orthorhombic Ga₂AlP₂Bi (space group Imm2, no. 44), constrained to the Ga₂AlP₂Sb lattice
functional: PBEsol
theoretical band gap: 0.18 eV

monoclinic NdHF₁₀B₂ (space group P2₁/m, no. 11)
functional: HSE06
remark: 4f levels left out
theoretical band gap: 10.07 eV

monoclinic WGd₂NaO₆ (space group C2/m, no. 12)
functional: r2SCAN+U
magnetic moment: 0.00 μB per atom

triclinic Co₃PbCs₂F₁₂ (space group P1̄, no. 2)
functional: r2SCAN+U
nearest neighbours (Co–F): 1.85 Å
nearest neighbours (Pb–F): 2.38 Å
nearest neighbours (Cs–F): 3.00 Å